CuHgSi3As5 (P1, #1) by LAK -> computed difference between the direct and fundamental band gaps (LAK) 0.08 eV